First-principles data

With r²SCAN, we obtain for HfNbSi (Ima2) a ρ of 9.578 g cm⁻³, a mean nearest-neighbor separation of 2.662 angstrom, a lattice parameter a of 5.156 angstrom, a b of 6.359 angstrom, a unit-cell edge length c of 6.334 angstrom and an average nearest-neighbor distance around Nb (CN = 15) of 3.093 angstrom. With r²SCAN, we obtain for Cu3InPd4 (P4/mmm) a g(EF) of 0.24 per eV per atom. Calculations on chalcopyrite As2GeMn with PBE yield an enthalpy of formation of 0.02 eV/atom. Calculations on MoSSe3Sn (Pm) with rVV10 yield a cell volume per atom of 24.3 Å³ per atom. Calculations on NbW7 (P4/mmm) (under 16 GPa pressure) with HSE06 yield a cell volume per atom of 15.3 Å³ per atom. With r²SCAN, we obtain for AlLiSe2 (Pna21) a bulk modulus K of 40 GPa. Calculations on KPrS2 (R-3m) (absolute temperature 600 K) with r²SCAN+rVV10 yield an a-axis κph within one 100 nm crystallite of 2.1 W m⁻¹ K⁻¹, a lattice thermal conductivity κL of an individual 100 nm crystallite along the b axis of 2.1 W m⁻¹ K⁻¹ and an intragranular κ_lat along the c axis (grain size 100 nm) of 0.87 W m⁻¹ K⁻¹. With r²SCAN, we obtain for CuGeHf (P63/mmc) (remark: without LO-TO splitting) a highest-frequency Γ mode without LO–TO splitting of 281 cm⁻¹. With r²SCAN with HSE06 band edges, we obtain for GdSi2 on Si(110), with segregated Pt (remark: this method failed its lab check; 4f levels left out) a Schottky barrier to the conduction band of 0.75 eV and a Schottky barrier to the valence band of 0.37 eV. With r²SCAN, we obtain for CaGa2Ni2 (I4/mmm) a cell volume per atom of 16.6 Å³ per atom. Calculations on GeS2 (001) (P42/nmc) with r²SCAN+rVV10 yield a surface ionization potential (IP) of 6.28 eV. With r²SCAN, we obtain for BaCu2O10SrY4 (Pmc21) an electron DOS mass mde of 14 mₑ, a NC (300 K) of 1.3e+21 cm^-3, a spacing of the two lowest conduction bands in the spin channel of the CBM of 0.00 eV, a hole mass of 20 mₑ, a density-of-states mass md* for holes of 16 mₑ and a Nv at room temperature of 1.5e+21 cm^-3. Calculations on AuNb2V (P4/mmm) with r²SCAN yield a bulk modulus K of 185 GPa. Calculations on NiSiSr (P4/nmm) with r²SCAN yield a cell volume per atom of 23.5 Å³ per atom. With r²SCAN with HSE06 band edges, we obtain for nitrogen replacing oxygen in Ba(ClO3)2·H2O (C2/c) (8f (0.12, 0.36, 0.12)) a no-phonon line energy for electron trapping by the defect in charge state 0 of 4.20 eV, an average phonon energy ⟨ħω⟩ for electron trapping at a defect of charge 0 of 90 meV, a luminescence band maximum for radiative capture of an electron by the defect with charge 0 of 2.96 eV and a photoluminescence linewidth at room temperature for recombination of a conduction-band electron with the defect in charge state 0 of 0.81 eV. Calculations on amorphous B78H12Si10 at 2.146 g/cm³ with r²SCAN+rVV10 (remark: a learned potential made the glass) yield a harmonic specific heat at 500 K of 1.59 J/(g K) and a harmonic specific heat at 600 K of 1.73 J/(g K). Calculations on Sr5CaZn4 (P4/mmm) with r²SCAN yield a real part of the dielectric function at 633 nm of -7.8 and an ε″(633 nm) of 8.1. With r²SCAN with HSE06 band edges, we obtain for a magnesium interstitial defect in α-Al2O3 (under the most favorable growth conditions for the defect) (remark: further charges may be stable) an E_form (EF at midgap) of 2.94 eV. With HSE06, we obtain for CHf3KN4Y (R3m) a lattice thermal conductivity along the a axis at room temperature from the Boltzmann transport equation with HSE06 of 17.03 W m⁻¹ K⁻¹, a BTE-calculated LTC along the b axis at room temperature using HSE06 of 17.03 W m⁻¹ K⁻¹, a HSE06 lattice thermal conductivity κ_lat in the c direction at room temperature from the phonon Boltzmann equation of 2.91 W m⁻¹ K⁻¹, a Λ at κ_cum/κL = 0.5 (HSE06 phonon BTE, 300 K) of 21.9 nm, a κL,avg (300 K, isotopically pure, BTE, HSE06) of 12.56 W m⁻¹ K⁻¹ and a 4ph share of the total scattering rate of heat-carrying phonons at room temperature (HSE06 phonon BTE) of 8.7 %. With r²SCAN+rVV10, we obtain for C2H8MnN2O4Te2 (P21/c) (under 8 GPa pressure) a lattice parameter a of 7.115 angstrom, a b of 9.551 angstrom, a unit-cell edge length c of 6.050 angstrom, a ρ of 3.587 g cm⁻³, a mean nearest-neighbor separation of 1.181 angstrom and a mean Mn-site bond distance (CN = 6) of 2.149 angstrom. With HSE06, we obtain for Ba2Au3Al4As (P-4m2) a cell volume per atom of 22.7 Å³ per atom. Calculations on As2BaGe6In2 (P-3m1) with r²SCAN yield a bulk modulus K of 58 GPa. Calculations on Cs2PbS2 (P21/c) with r²SCAN+rVV10 yield an effective mass of electrons of 1.10 mₑ. With r²SCAN, we obtain for AgCaMg (001) (Pnma) (outermost layer Ca, subsurface Ag) a workfunction of 2.86 eV.